Simulation summary

We ran DFT-PBEsol on KLiPdCl6 (P312) and found that its cell volume (9 atoms) is 235.7 Å³.
When rhombohedral In₂Zn₃O₄ (No. 166) is calculated with DFT-r2SCAN, the unit-cell volume (hexagonal axes) is 1545 Å³ and the number of atoms in the cell is 108.
When FePt3Ni3 (R3m) is calculated with DFT-PBEsol, the unit cell volume (hexagonal axes) is 269.9 Å³, the number of formula units Z is 3 and the volume per atom is 12.85 Å³.
When cubic SnCuSb (No. 216) is calculated with PET-MAD-S 1.6 (machine-learned potential), the cell volume is 276.3 Å³ and the number of atoms in the cell is 12.
When hexagonal BeCr₂B₃ (No. 194) is calculated with DFT-r2SCAN, the unit cell volume is 88.44 Å³, the number of formula units Z is 2 and the volume per atom is 7.370 Å³.
When tetragonal ZnCo₂Er₃ (No. 123) is calculated with DFT-PBEsol, the volume of the conventional unit cell (Z = 1) is 110.9 Å³ and the volume per atom is 18.48 Å³.
We ran DFT-r2SCAN on monoclinic Ga₃IrY₂ (No. 8) and found that its unit cell volume (12 atoms) is 236.6 Å³.
We ran DFT (LDA) on orthorhombic ZnCd₃Te₂Se₂ (No. 35) and found that its cell volume is 457.3 Å³, its number of formula units Z is 2 and its volume per atom is 28.58 Å³.